{"formula": "CsAgFe2Te4", "sg": "#3", "xc": "r2SCAN+rVV10", "theoretical band-gap energy [eV]": 0.4}
{"formula": "LuMg3", "sg": "Pm-3m", "xc": "r²SCAN", "formation energy [eV atom⁻¹]": 0.0}
{"formula": "RhBO3", "sg": "R-3c", "case": "temperature: 300", "xc": "Boltzmann equation in r2SCAN", "average lattice thermal conductivity at 300 K (r2SCAN) [W/m·K]": 63.1, "lattice thermal conductivity along the least conductive direction at 300 K (BTE, r2SCAN) [W/m·K]": 58.19, "κ_ph anisotropy ratio (max/min, 300 K, r2SCAN-BTE)": 1.13, "mean fractional phonon linewidth at T = 300 K from r²SCAN Boltzmann transport calculations [%]": 0.6, "off-diagonal share of the lattice thermal conductivity at 300 K from r2SCAN Boltzmann transport [%]": 1}
{"formula": "half-Heusler LaPtBi", "case": "(100)-oriented surface", "xc": "r2SCAN+rVV10", "surface energy γ [J m⁻²]": 1.0}
{"formula": "LuZn2SbO6", "sg": "#146", "xc": "G0W0 with spin-orbit coupling", "theoretical band-gap energy [eV]": 4.6}
{"formula": "K2TaNbO6", "sg": "#160", "xc": "HSE06", "theoretical min. direct gap [eV]": 3.74, "mass per unit volume [g/cm^3]": 5.81}
{"formula": "Ta3Tc", "sg": "#225", "xc": "r2SCAN+rVV10", "net magnetization [μB/atom]": 0.0}
{"formula": "In2SeS", "sg": "R3m", "xc": "LDA", "CBM effective mass [m_e]": 0.09}